First-principles data

compound, space group, system, method, remark, substitution energy [eV]
Ru2CoCu4Al, R3m, "Mn substituting for Ru (next to 3 Al, 1 Co, 7 Cu and 3 Ru), 1 in 8", AM05, doubtful: it includes the strain energy of another functional's geometry, -0.05
rubidium cadmium phosphide Rb4CdP2, R-3m, "sulfur substitutional on phosphorus, 1-in-8 replacement", MACE-MPA-0 (machine-learned potential), -, -1.30
zirconium tin sulfide Zr4SnS8, R-3m, "bismuth substitutional on zirconium (site 1 of 2), 1-in-8 replacement", r²SCAN, -, 4.02
Ir2Co2PtAl5 intermetallic, P-1, "silicon substitutional on aluminum (next to 6 Al, 3 Co, 4 Ir and 1 Pt), 1-in-15 replacement", GGA-PBEsol, -, 0.39
MgScRhZn intermetallic, F-43m, "platinum substitutional on rhodium, 1-in-8 replacement", r²SCAN, -, -0.98
Cu2ZnSnSe4 (CZTSe), I-42m, "oxygen substitutional on selenium, 1-in-16 replacement", GGA-PBEsol, -, -0.52
Ba6IrPt2 intermetallic, R-3, "yttrium substitutional on barium, 1-in-24 replacement", PET-OMat-S (machine-learned potential), -, -0.30
In2Si2O7, C2/m, "Pb substituting for In, 1 in 6", r²SCAN, -, 2.59